First-principles data

1. Pb2CdSSe2 (space group Immm, orthorhombic): MACE-MPA-0 (machine-learned potential) cell volume V (12 atoms) 326.1 Å³
2. LaScAl2O6 (space group P-3m1, trigonal): GGA-PBEsol unit cell volume (Z = 1) 117.8 Å³
3. Sr2GaOsO6 (space group R-3m, rhombohedral): r2SCAN+rVV10 volume of the unit cell (hexagonal axes) 720.6 Å³, number of formula units Z 6
4. CrCu3Te3Se (space group R3m): HISS unit cell volume (hexagonal axes, Z = 3) 618.2 Å³
5. BeCo2O4 (space group Pnma, orthorhombic): r2SCAN meta-GGA unit cell volume 226.0 Å³, number of formula units Z 4
6. Zr2S3Te (space group R-3m, rhombohedral): GGA-PBEsol conventional cell volume (hexagonal axes) 875.0 Å³, number of formula units Z 6
7. MnFe2AlO4(OH)4 (space group P21): r2SCAN meta-GGA unit-cell volume 254.4 Å³, number of formula units Z 2
8. Pb4Zn3S7 (space group R3m): PET-OMat-S (machine-learned potential) (remark: doubtful: it relaxed to a cell whose proportions differ from the given one's by over 8%) cell volume V (hexagonal axes) 1044 Å³, number of formula units Z 3
9. Ir(NO2)3 (space group R3, rhombohedral): r2SCAN meta-GGA cell volume (hexagonal axes) 344.7 Å³, number of atoms in the cell 30
10. hcp tantalum: EAM (force field) (remark: doubtful: it relaxed to a cell whose proportions differ from the given one's by over 8%) volume of the unit cell (2 atoms) 35.48 Å³
11. PdAg3Au3In5 (space group P3m1, trigonal): PET-OMat-S (machine-learned potential) unit cell volume 271.0 Å³, number of formula units Z 1
12. MoSeTe (space group Cm, monoclinic): PBE+D3(BJ) unit cell volume (Z = 8) 524.7 Å³
13. LaAu2Si2 (space group I4/mmm, tetragonal): GGA-PBEsol cell volume 196.3 Å³, number of formula units Z 2
14. zirconium nitride (space group P63/mmc, hexagonal): DFT-LDA conventional cell volume 48.33 Å³, number of formula units Z 2, volume per atom 12.08 Å³
15. FeCo4Ni3 (space group R3m, rhombohedral): MACE-MPA-0 (machine-learned potential) cell volume (hexagonal axes, 24 atoms) 266.8 Å³
16. LaBiAl2O6 (space group R32): SevenNet-0+D3(BJ) (machine-learned potential) unit cell volume (hexagonal axes, 30 atoms) 324.9 Å³